DFT results

In experiments on CdGa2S4 (I-4), the smallest direct gap is 3.25 eV (thiogallate, 300 K, forbidden transition, optical). We ran MS2 on defect chalcopyrite CdGa2S4 (space group I-4, no. 82) and found that its calculated least direct gap is 2.66 eV.

We ran HSE on monoclinic Y2AlVO6 (yttrium aluminum vanadium oxide) (space group P21/c, no. 14) and found that its calculated least direct gap is 2.55 eV.

When monoclinic Li2BiSbTe4 (space group P2/m, no. 10) is calculated with HSE, the calculated least direct gap is 1.32 eV, the calculated band gap with spin-orbit coupling is 0.59 eV and the calculated least direct gap with spin-orbit coupling is 0.59 eV.

We ran HSE on monoclinic C14H20Se4 (space group P21/c, no. 14) and found that its calculated least direct gap is 4.13 eV and its calculated band gap with spin-orbit coupling is 4.11 eV.

When monoclinic SrScH5 (strontium scandium hydride) (space group C2/c, no. 15) is calculated with HSE, the calculated least direct gap is 3.27 eV and the calculated band gap with spin-orbit coupling is 2.56 eV.

We ran HSE on trigonal K2Cd2Si2O7 (space group P-31m, no. 162) and found that its calculated least direct gap is 4.78 eV and its calculated band gap with spin-orbit coupling is 4.39 eV.

We ran evGW0 on AsI3 (space group R-3) (on the r2SCAN+rVV10 structure) and found that its calculated least direct gap is 3.33 eV.

We ran HSE on tetragonal Eu2H2IBr (space group P4mm, no. 99) and found that its calculated least direct gap is 2.55 eV and its calculated band gap with spin-orbit coupling is 2.27 eV.

When monoclinic Y2Si4CN6 (space group P21/c, no. 14) is calculated with HSE, the calculated least direct gap is 4.38 eV and the calculated band gap with spin-orbit coupling is 4.35 eV.

When monoclinic Cs6HBr2Cl3 (space group C2/m, no. 12) is calculated with HSE, the calculated least direct gap is 4.40 eV and the calculated band gap with spin-orbit coupling is 4.20 eV.

We ran HSE on monoclinic ordered BeTe0.6Se0.4 (space group C2, no. 5) and found that its calculated least direct gap is 3.24 eV.

When rhombohedral Mg2ZrSnO6 (magnesium zirconium tin oxide) (space group R3, no. 146) is calculated with HSE, the calculated least direct gap is 5.91 eV, the calculated band gap with spin-orbit coupling is 5.83 eV and the calculated least direct gap with spin-orbit coupling is 5.89 eV.

When rhombohedral LiScIn4S8 (lithium scandium indium sulfide) (space group R3m, no. 160) is calculated with HSE, the calculated least direct gap is 1.85 eV and the calculated band gap with spin-orbit coupling is 1.85 eV.

We ran r²SCAN+rVV10 on CdInSbTe (space group Pmn21) and found that its calculated least direct gap is 0.57 eV.

We ran HSE on orthorhombic ZnGeAsP (space group I212121, no. 24) and found that its calculated least direct gap is 1.69 eV and its calculated band gap with spin-orbit coupling is 1.60 eV.

When perovskite GdScO3 is calculated with BEEF-vdW, the calculated least direct gap is 3.05 eV.

We ran HSE on orthorhombic PbTi2O6 (lead titanium oxide) (space group Pbcn, no. 60) and found that its calculated least direct gap is 3.44 eV and its calculated band gap with spin-orbit coupling is 3.37 eV.

We ran HSE on C14H9BrN2O2 (space group P21) and found that its calculated least direct gap is 3.87 eV and its calculated band gap with spin-orbit coupling is 3.81 eV.

We ran r²SCAN on In2BP3O12 (space group P63/m) and found that its calculated least direct gap is 4.86 eV.

We ran HSE on orthorhombic NbVO4 (niobium vanadium oxide) (space group Pbcn, no. 60) and found that its calculated least direct gap is 1.93 eV, its density is 5.38 g/cm³ and its energy above competing phases is 54 meV/atom.

When Ba2Ca2BiPO (space group I4mm) is calculated with HSE, the calculated least direct gap is 0.87 eV, the calculated band gap with spin-orbit coupling is 0.36 eV and the calculated least direct gap with spin-orbit coupling is 0.36 eV.

Experimentally, AgI (F-43m) has a band gap of 2.8 eV (zincblende). When cubic AgI (silver iodide) (space group F-43m, no. 216) is calculated with GGA-PBEsol, the calculated least direct gap is 1.20 eV.

When SrSbS2I (space group P21/m) is calculated with HSE, the calculated least direct gap is 2.80 eV, the calculated band gap with spin-orbit coupling is 2.37 eV and the calculated least direct gap with spin-orbit coupling is 2.73 eV.

We ran r²SCAN on orthorhombic Sr2BeZrS5 (strontium beryllium zirconium sulfide) (space group Cmc21, no. 36) and found that its calculated least direct gap is 1.30 eV.

We ran HSE on Rb3NaMn2Cl8 (space group P-3m1) and found that its calculated least direct gap is 5.32 eV.

When LiPaBr5 (space group C2/c) is calculated with HSE, the calculated least direct gap is 3.27 eV.

In experiments on Sm4GaSbS9 (Aea2), the band gap is 2.23 eV (orthorhombic). When orthorhombic Sm4GaSbS9 (space group Aea2, no. 41) is calculated with r²SCANh (remark: 4f levels left out), the calculated least direct gap is 3.18 eV.

When AgZnGaS3 (space group P21) is calculated with r²SCAN+rVV10, the calculated least direct gap is 1.89 eV.

We ran HSE on monoclinic KMnICl2 (space group P21/m, no. 11) and found that its calculated least direct gap is 5.07 eV and its calculated band gap with spin-orbit coupling is 4.90 eV.

When monoclinic Li2Mn3RhO8 (lithium manganese rhodium oxide) (space group C2/m, no. 12) is calculated with HSE, the calculated least direct gap is 2.35 eV.

When tetragonal CsCO (space group I4/mmm, no. 139) is calculated with HSE, the calculated least direct gap is 3.68 eV and the calculated band gap with spin-orbit coupling is 3.66 eV.

When orthorhombic Mn3GeO4 (space group Pmn21, no. 31) is calculated with HSE, the calculated least direct gap is 2.67 eV.